Within r2SCAN+rVV10, YBiOS2 (P4/nmm) is found to have an energy separation ΔE to the next valence band of 0.00 eV.
Gd2YIrAu2In3 (Amm2) was studied in r2SCAN meta-GGA, where its modulus of the Gd atomic spin moment with SO coupling equals 7.11 μB.
Within r2SCAN+U, ErCrTeO6 (P-31c) is found to have a highest phonon frequency ω_max of 749 1/cm, a mean vibrational frequency of 397 1/cm, a Debye temp. (from avg. phonon frequency) of 762 K, a largest gap in the vibrational density of states (VDOS) of 64 1/cm, a zero-point vibrational energy (ZPVE) of 73.9 meV/atom and a specific isochoric heat capacity c_v at T = 298 K of 0.367 J/(g K).
SmBi2O4I (P4/mmm) (300 K) was studied in r2SCAN meta-GGA, where its intragrain lattice thermal conductivity along a for a grain size of 100 nm equals 6.0 W/m-K, its single-grain lattice thermal conductivity κ_l (b axis, 100 nm grain) equals 6.0 W/m-K and its intragrain lattice thermal conductivity along c for a grain size of 100 nm equals 0.74 W/m-K.